We ran r2SCAN on monoclinic As4HfNi2Pt2Zr2 (Pm, no. 6) and found that its principal EFG component V_zz at the Hf site is 10.6 ×10²¹ V/m², its EFG asymmetry (Hf) is 0.85, its magnitude of C_Q(Hf) is 864 MHz and its max. NQR freq. (Hf) is 171 MHz. When tetragonal Zr-Co-Cu compound ZrCo2Cu (P4/mmm, no. 123) is calculated with r2SCAN, the principal EFG component V_zz at the Zr site is 0.31 ×10²¹ V/m², the EFG asymmetry (Zr) is 0.00, the magnitude of C_Q(Zr) is 1.33 MHz, the max. NQR freq. (Zr) is 0.399 MHz, the principal EFG component V_zz at the Co site is 2.94 ×10²¹ V/m² and the EFG asymmetry (Co) is 0.04. We ran r2SCAN on tetragonal cobalt nickel germanide CoNi15Ge4 (P4/mmm, no. 123) and found that its principal EFG component V_zz at the Co site is -5.39 ×10²¹ V/m², its EFG asymmetry (Co) is 0.00, its magnitude of C_Q(Co) is 54.8 MHz and its max. NQR freq. (Co) is 11.7 MHz. When orthorhombic Mg-Ga-Al compound MgGa4Al3 (Pmma, no. 51) is calculated with r2SCAN, the principal EFG component V_zz at the Mg site is 0.38 ×10²¹ V/m², the EFG asymmetry (Mg) is 0.19, the magnitude of C_Q(Mg) is 1.82 MHz and the max. NQR freq. (Mg) is 0.544 MHz. When Ni8Al2P (Immm) is calculated with r2SCAN, the principal EFG component V_zz at the Al site is -0.74 ×10²¹ V/m², the EFG asymmetry (Al) is 0.09, the magnitude of C_Q(Al) is 2.64 MHz, the max. NQR freq. (Al) is 0.790 MHz, the principal EFG component V_zz at the P site is 5.42 ×10²¹ V/m² and the EFG asymmetry (P) is 0.15. When V2PtN (Cmcm) is calculated with r2SCAN, the principal EFG component V_zz at the N site is -0.55 ×10²¹ V/m², the EFG asymmetry (N) is 0.96, the magnitude of C_Q(N) is 0.274 MHz and the max. NQR freq. (N) is 0.271 MHz. When ScNbCoRu (P4mm) is calculated with r2SCAN, the principal EFG component V_zz at the Ru site is 0.90 ×10²¹ V/m², the EFG asymmetry (Ru) is 0.00, the magnitude of C_Q(Ru) is 10.0 MHz and the max. NQR freq. (Ru) is 3.01 MHz. We ran r2SCAN+rVV10 on monoclinic palladium zirconium telluride PdZrTe2 (P21/c, no. 14) and found that its principal EFG component V_zz at the Pd site is 6.86 ×10²¹ V/m², its EFG asymmetry (Pd) is 0.26, its magnitude of C_Q(Pd) is 109 MHz, its max. NQR freq. (Pd) is 32.4 MHz, its principal EFG component V_zz at the Zr site is 7.60 ×10²¹ V/m² and its EFG asymmetry (Zr) is 0.84. When Hf3NiSb7 (Pnma) is calculated with r2SCAN, the principal EFG component V_zz at the Ni site is 1.62 ×10²¹ V/m², the EFG asymmetry (Ni) is 0.88, the magnitude of C_Q(Ni) is 6.34 MHz and the max. NQR freq. (Ni) is 3.56 MHz. When orthorhombic Sr-Mg-Cu compound Sr3MgCu3 (Cmcm, no. 63) is calculated with r2SCAN, the principal EFG component V_zz at the Mg site is 1.05 ×10²¹ V/m², the EFG asymmetry (Mg) is 0.23, the magnitude of C_Q(Mg) is 5.06 MHz and the max. NQR freq. (Mg) is 1.50 MHz. When hexagonal Ni-Cu compound Ni3Cu (P-6m2, no. 187) is calculated with r2SCAN, the principal EFG component V_zz at the Cu site is -0.25 ×10²¹ V/m², the EFG asymmetry (Cu) is 0.00, the magnitude of C_Q(Cu) is 1.33 MHz and the max. NQR freq. (Cu) is 0.663 MHz. We ran r2SCAN+rVV10 on triclinic C22H26CdN8O6 (P-1, no. 2) and found that its principal EFG component V_zz at the Cd site is 12.9 ×10²¹ V/m² and its EFG asymmetry (Cd) is 0.93.